Formula; Symmetry; Functional; Remark; Result
Bi2S3 (bismuth trisulfide); R-3c; r2SCAN+rVV10; -; "elastic stiffness C11 68.0 GPa; elastic stiffness C12 54.8 GPa; elastic stiffness C13 51.6 GPa; elastic stiffness C33 68.7 GPa; elastic stiffness C44 19.4 GPa; elastic stiffness C14 -1.2 GPa"
BaAg2SnSe2S2; C2; r2SCAN+rVV10; -; "elastic stiffness C11 60.9 GPa; elastic stiffness C12 31.5 GPa; elastic stiffness C13 34.2 GPa; elastic stiffness C22 51.1 GPa; elastic stiffness C23 33.6 GPa; elastic stiffness C33 72.6 GPa"
Ca2GeP2; Cmc2_1; r2SCAN meta-GGA; elastically unstable; "elastic stiffness C11 117 GPa; elastic stiffness C12 38.1 GPa; elastic stiffness C13 22.2 GPa; elastic stiffness C22 101 GPa; elastic stiffness C23 30.8 GPa; elastic stiffness C33 99.7 GPa"
BaFeCr2O8; P-1; r2SCAN+U; -; "elastic stiffness C44 31.9 GPa; elastic stiffness C55 29.2 GPa; elastic stiffness C66 26.5 GPa; elastic stiffness C14 5.7 GPa; elastic stiffness C15 -3.1 GPa; elastic stiffness C16 -0.1 GPa"
AgZn4Al; C2/c; r2SCAN meta-GGA; -; "elastic stiffness C44 16.6 GPa; elastic stiffness C55 74.9 GPa; elastic stiffness C66 33.3 GPa; elastic stiffness C15 0.8 GPa; elastic stiffness C25 -0.8 GPa; elastic stiffness C35 -1.6 GPa"
Rb2UO2Cl4·2H2O; P-1; r2SCAN meta-GGA; -; "elastic stiffness C11 23.6 GPa; elastic stiffness C12 8.0 GPa; elastic stiffness C13 13.6 GPa; elastic stiffness C22 23.2 GPa; elastic stiffness C23 12.6 GPa; elastic stiffness C33 24.6 GPa"
Ca3Ni4B4N3; I4/mmm; r2SCAN meta-GGA; -; "elastic stiffness C11 227 GPa; elastic stiffness C12 129 GPa; elastic stiffness C13 93.6 GPa; elastic stiffness C33 283 GPa; elastic stiffness C44 83.7 GPa; elastic stiffness C66 131 GPa"
C10H16N2S2; C2/c; r2SCAN+rVV10; -; "elastic stiffness C11 32.5 GPa; elastic stiffness C12 10.8 GPa; elastic stiffness C13 10.4 GPa; elastic stiffness C22 17.7 GPa; elastic stiffness C23 12.0 GPa; elastic stiffness C33 17.0 GPa"
Mn2NbAl; Fm-3m; r2SCAN meta-GGA; -; "elastic stiffness C11 153 GPa; elastic stiffness C12 77.3 GPa; elastic stiffness C44 90.1 GPa"
KSb2F7; P2_1/c; r2SCAN+rVV10; -; "elastic stiffness C11 32.1 GPa; elastic stiffness C12 22.7 GPa; elastic stiffness C13 20.6 GPa; elastic stiffness C22 71.8 GPa; elastic stiffness C23 18.3 GPa; elastic stiffness C33 35.2 GPa"
Ba3Sc2O7; I4/mmm; r2SCAN meta-GGA; -; "elastic stiffness C11 194 GPa; elastic stiffness C12 58.9 GPa; elastic stiffness C13 69.4 GPa; elastic stiffness C33 181 GPa; elastic stiffness C44 32.2 GPa; elastic stiffness C66 51.2 GPa"
Y3Pt3In2Sn; Amm2; r2SCAN meta-GGA; -; "elastic stiffness C11 138 GPa; elastic stiffness C12 91.4 GPa; elastic stiffness C13 93.7 GPa; elastic stiffness C22 185 GPa; elastic stiffness C23 77.9 GPa; elastic stiffness C33 179 GPa"
TaCu2Zn3; P4/mmm; r2SCAN meta-GGA; -; "elastic stiffness C11 219 GPa; elastic stiffness C12 112 GPa; elastic stiffness C13 129 GPa; elastic stiffness C33 171 GPa; elastic stiffness C44 113 GPa; elastic stiffness C66 68.8 GPa"
BaSrSiS4; P2_1/m; r2SCAN+rVV10; -; elastic stiffness C46 -3.8 GPa
Y2MgMnO6; P2_1/c; r2SCAN+U; -; "elastic stiffness C44 127 GPa; elastic stiffness C55 101 GPa; elastic stiffness C66 103 GPa; elastic stiffness C15 0.9 GPa; elastic stiffness C25 -5.7 GPa; elastic stiffness C35 7.8 GPa"
C9H7AgBF4N7; P2_1/m; r2SCAN+rVV10; -; "elastic stiffness C11 30.3 GPa; elastic stiffness C12 24.1 GPa; elastic stiffness C13 16.6 GPa; elastic stiffness C22 56.7 GPa; elastic stiffness C23 11.3 GPa; elastic stiffness C33 26.3 GPa"
C12H12Cl4CuN2; P-1; r2SCAN+rVV10; -; "elastic stiffness C45 -3.2 GPa; elastic stiffness C46 -2.0 GPa; elastic stiffness C56 -2.2 GPa"
CaV2O5; Cmcm; r2SCAN+U; elastically unstable; "elastic stiffness C44 48.5 GPa; elastic stiffness C55 66.7 GPa; elastic stiffness C66 -12.7 GPa"
TaRh6Pt2; C2/m; r2SCAN meta-GGA; -; elastic stiffness C46 0.2 GPa
MnPd10; C2/m; r2SCAN meta-GGA; -; "elastic stiffness C44 89.0 GPa; elastic stiffness C55 43.5 GPa; elastic stiffness C66 88.3 GPa; elastic stiffness C15 -15.3 GPa; elastic stiffness C25 0.4 GPa; elastic stiffness C35 15.8 GPa"
MgSO4 (magnesium sulphate); Pnma; r2SCAN meta-GGA; -; "elastic stiffness C11 91.8 GPa; elastic stiffness C12 0.9 GPa; elastic stiffness C13 22.2 GPa; elastic stiffness C22 106 GPa; elastic stiffness C23 7.1 GPa; elastic stiffness C33 83.8 GPa"
Hf2Zn2Ga; Cmmm; r2SCAN meta-GGA; -; "elastic stiffness C44 60.9 GPa; elastic stiffness C55 91.0 GPa; elastic stiffness C66 90.1 GPa"
CaLaZn4; Immm; r2SCAN meta-GGA; -; "elastic stiffness C44 23.5 GPa; elastic stiffness C55 25.6 GPa; elastic stiffness C66 27.7 GPa"
TlC3H2Se; P-1; r2SCAN meta-GGA; -; "elastic stiffness C11 30.6 GPa; elastic stiffness C12 9.0 GPa; elastic stiffness C13 6.8 GPa; elastic stiffness C22 20.9 GPa; elastic stiffness C23 12.5 GPa; elastic stiffness C33 57.1 GPa"